First-principles data

crystal  symmetry  functional  unit cell volume (8 atoms) [Å³]
InPd2Sr  Pmmn, No. 59  PBEsol  185.3